Q: What does r²SCAN give for Ba2Mg3AuSn4 [P-4m2]?
A: The ΔE_hull is 84 meV per atom, the crystal binding energy relative to isolated atoms is 3.10 eV atom⁻¹, the DOS at the Fermi level is 0.32 per eV per atom, the γ_band is 7.4 mJ/(mol K²), the density is 5.99 g/cm^3 and the formation energy E_f calculated with spin–orbit coupling (SOC) is -0.539 eV atom⁻¹.

Task: estimate the r²SCAN result for Ba3InIr2O9 [P63/mmc].
Answer: ΔE_hull 0.0 meV per atom, crystal binding energy relative to isolated atoms 5.22 eV atom⁻¹, DOS at the Fermi level 0.26 per eV per atom, γ_band 9.0 mJ/(mol K²), density 8.30 g/cm^3 and formation energy E_f calculated with spin–orbit coupling (SOC) -2.008 eV atom⁻¹

Task: estimate the r²SCAN+rVV10 result for InP2S6 [R3].
Answer: ΔE_hull 91 meV per atom, crystal binding energy relative to isolated atoms 3.47 eV atom⁻¹, DOS at the Fermi level 0.57 per eV per atom, γ_band 12.06 mJ/(mol K²) and density 3.00 g/cm^3

Q: What does r²SCAN give for Nb3SiC [Cmcm]?
A: The ΔE_hull is 0.0 meV per atom, the crystal binding energy relative to isolated atoms is 7.03 eV atom⁻¹, the DOS at the Fermi level is 0.44 per eV per atom, the γ_band is 5.20 mJ/(mol K²) and the density is 7.35 g/cm^3.